* CaAs2N4 [Cc]: r2SCAN+D4 (remark: doubtful) hole effective mass m_h* harmonically averaged over directions 1.277 mₑ
* AlGa5P4Sb2 [Pmm2]: DFT-LDA (remark: doubtful: the gap is so narrow that the bands may be inverted) hole effective mass m_h* harmonically averaged over directions 0.235 mₑ
* CrK2OCl5 [Cm]: DFT (r2SCAN) (remark: doubtful) hole effective mass m_h* harmonically averaged over directions 2.544 mₑ
* quartz-type germanium dioxide, -2% uniaxial strain along [0001]: MGGAC (remark: doubtful) hole effective mass m_h* harmonically averaged over directions 3.707 mₑ
* GaLi2NaI4 [I4/mmm]: DFT (r2SCAN) hole effective mass m_h* harmonically averaged over directions 0.284 mₑ, highest Gamma-point phonon wavenumber of the calculated cell 155.0 cm⁻¹
* ZnHg2MgS4 [R3m]: WC hole effective mass m_h* harmonically averaged over directions 0.227 mₑ
* GaAlBSb3 [Cc], P1 order with 71% unlike pairs: DFT (PBEsol) hole effective mass m_h* harmonically averaged over directions 0.147 mₑ, modulus of rigidity (Hill average) 40.27 GPa, E_Hill 100.1 GPa, highest Gamma-point phonon wavenumber of the calculated cell 533.8 cm⁻¹, ΔE vs. Cm order -19.81 meV per atom, Poisson's ratio ν_H in the Hill approximation 0.243
* In2TaAsO8 [Cmmm]: N12 hole effective mass m_h* harmonically averaged over directions 2.067 mₑ